Calculations on Zr6Al2O (Fm-3m) with r2SCAN yield a mass that the first step takes up as Mg of 1.8 %.